DFT results

Calculations on the PdS2 monolayer/ZrTe2 interface with r2SCAN+rVV10 yield an unrelaxed work of separation W_sep of 0.264 J m-2, an interlayer distance of 3.265 Å, a WF of the contact of 5.028 eV and a vacuum level with the sheet relative to that without it of -0.023 eV.
Calculations on the GeSe monolayer/Ti3C2Cl2 interface with r2SCAN+rVV10 yield an unrelaxed work of separation W_sep of 0.271 J m-2, an interlayer distance of 3.40 Å, a WF of the contact of 4.514 eV and a vacuum level with the sheet relative to that without it of 0.078 eV.
With r2SCAN+rVV10, we obtain for the MoSi2N4 monolayer/W(100) interface an unrelaxed work of separation W_sep of 1.06 J m-2, an interlayer distance of 2.35 Å, a WF of the contact of 4.19 eV and a vacuum level with the sheet relative to that without it of -0.725 eV.
Calculations on the Sb2Te3 monolayer/In(001) interface with r2SCAN+rVV10 yield an unrelaxed work of separation W_sep of 0.432 J m-2, an interlayer distance of 3.05 Å, a WF of the contact of 4.09 eV and a vacuum level with the sheet relative to that without it of 0.162 eV.
With r2SCAN+rVV10, we obtain for the MoSe2 monolayer/Os(10-10) interface an unrelaxed work of separation W_sep of 1.44 J m-2, an interlayer distance of 2.35 Å, a WF of the contact of 5.17 eV and a vacuum level with the sheet relative to that without it of -0.586 eV.
Calculations on the ZrS2 monolayer/Ga(010) interface with r2SCAN+rVV10 yield an unrelaxed work of separation W_sep of 0.813 J m-2, an interlayer distance of 2.34 Å, a WF of the contact of 4.84 eV and a vacuum level with the sheet relative to that without it of 0.403 eV.